1. Y3InO6 (space group Pnnm): r2SCAN unit cell volume 504.8 Å³, number of atoms in the cell 40
2. Sc6ZnCd4Si (space group Amm2): MACE-MPA-0 (machine-learned potential) unit cell volume (24 atoms) 500.9 Å³
3. In2GaAlS6 (space group P-6m2): PET-OMat-S+D3(BJ) (machine-learned potential) unit cell volume 207.5 Å³, number of atoms in the cell 10
4. Heusler ZrNi2In: PBEsol unit cell volume (16 atoms) 242.0 Å³
5. Y4PtAg3 (space group Im-3m): r2SCAN unit cell volume (16 atoms) 367.0 Å³
6. orthorhombic Cs6LiO2 (space group Cmmm, orthorhombic): r2SCAN unit cell volume (Z = 2) 970.7 Å³
7. monoclinic La3RuSi3 (space group C2/m, monoclinic): r2SCAN unit cell volume (Z = 4) 665.3 Å³, volume per atom 23.76 Å³
8. hexagonal Hf2ZrMo3N6 (space group P-62m, hexagonal): r2SCAN unit cell volume (12 atoms) 131.8 Å³, volume per atom 10.98 Å³
9. tetragonal Sr4Zn (space group I4/mmm, tetragonal): r²SCAN+rVV10 unit cell volume (10 atoms) 438.1 Å³
10. chalcopyrite ZnSiAs2: HSE06 unit cell volume (Z = 4) 345.4 Å³
11. anatase TiO2 (space group I41/amd): PET-MAD-S 1.6 (machine-learned potential) unit cell volume 136.0 Å³, number of atoms in the cell 12, volume per atom 11.34 Å³
12. KAuH (space group C2/m): r2SCAN unit cell volume 288.4 Å³, number of formula units Z 4
13. Cs2HgSe2 (space group Pbam): r²SCANh unit cell volume 417.1 Å³, number of atoms in the cell 10, volume per atom 41.71 Å³
14. orthorhombic Cs5BiO4F2 (space group Amm2, orthorhombic): r²SCAN+rVV10 unit cell volume 638.4 Å³, number of atoms in the cell 24
15. Al (space group Fm-3m): PBEsol unit cell volume 64.71 Å³, number of atoms in the cell 4, volume per atom 16.18 Å³
16. CsK3Cl8F4 (space group I4/mmm): r2SCAN unit cell volume 827.9 Å³, number of atoms in the cell 32
17. In4GeSb2Te (space group I-42m): PBEsol unit cell volume 535.4 Å³, number of formula units Z 2
18. tetragonal Ca2Mg3 (space group P4/mmm, tetragonal): r2SCAN unit cell volume (Z = 2) 294.8 Å³
19. Cs2AgYBr6 (space group Fm-3m): MACE-MPA-0 (machine-learned potential) unit cell volume (40 atoms) 1490 Å³
20. Sr2CaWO6 (space group P21/c): HSE06 unit cell volume 276.8 Å³, number of formula units Z 2
21. tetragonal RhCu3 (space group I4/mmm, tetragonal): PBEsol unit cell volume (Z = 2) 97.05 Å³
22. tetragonal TiIr2Al (space group P4/mmm, tetragonal): MACE-MPA-0 (machine-learned potential) unit cell volume (4 atoms) 58.00 Å³
23. InAu2Sb (space group Pmma): BEEF-vdW unit cell volume 198.4 Å³, number of atoms in the cell 8, volume per atom 24.80 Å³
24. monoclinic BaLa2ThO6 (space group P2_1/m, monoclinic): r2SCAN unit cell volume (20 atoms) 330.4 Å³
25. tetragonal Ba7Bi3S2 (space group I4/mmm, tetragonal): PBEsol unit cell volume 1002 Å³, number of formula units Z 2
26. Ba2BiSbO5 (space group P21): vdW-DF3-opt1 unit cell volume (18 atoms) 323.1 Å³, volume per atom 17.95 Å³
27. tetragonal Ag2GaBSe4 (space group I-4, tetragonal): PET-OMAD-S (machine-learned potential) unit cell volume 342.5 Å³, number of formula units Z 2, volume per atom 21.40 Å³
28. monoclinic Sb2SeTe2 (space group P2_1/m, monoclinic): PET-MAD-S 1.6 (machine-learned potential) unit cell volume 324.7 Å³, number of atoms in the cell 10
29. hexagonal Sn4C2TeSe (space group P-6m2, hexagonal): r2SCAN unit cell volume 162.6 Å³, number of formula units Z 1
30. GeSiCSn (space group R3m): PBE unit cell volume (hexagonal axes) 233.4 Å³, number of atoms in the cell 12, volume per atom 19.45 Å³
31. hexagonal TiCoGe (space group P-62m, hexagonal): r²SCAN+rVV10 unit cell volume (9 atoms) 120.7 Å³, volume per atom 13.41 Å³
32. La(OH)3·H2O (space group Cm): r²SCAN+rVV10 unit cell volume (Z = 2) 191.6 Å³